Calculated properties

GaRh<sub>2</sub>Se<sub>4</sub> (Fd-3m) by DFT (r2SCAN) → ε′(633 nm) 8.8, optical dielectric constant (imaginary part, 633 nm) 12
LaNpO<sub>6</sub>Y (P-31c) by DFT (r2SCAN) → net spin moment 0.11 μ_B/atom